compound	symmetry	functional	result
Ba2PaHfO6	Fm-3m	PBE	formation energy from the elements -3.23 eV per atom
monoclinic KLiBe2F6	P21	r²SCAN+rVV10	formation energy from the elements -3.38 eV per atom
rhombohedral GaScN2	R3m	PBEsol	softest optical mode frequency at q = 0 (negative if unstable) 124.1 cm⁻¹; direction-averaged lattice contribution to the thermal conductivity at 300 K 52.58 W m⁻¹ K⁻¹; κ_L perpendicular to c at 300 K 60.86 W m⁻¹ K⁻¹; lattice thermal conductivity in the c direction at 300 K 36.02 W m⁻¹ K⁻¹; isotropic average of the lattice thermal conductivity tensor at 300 K in the absence of isotopic disorder 54.47 W m⁻¹ K⁻¹
triclinic BaMgSn2S6	P1	HSE06	calculated minimum direct energy gap 3.04 eV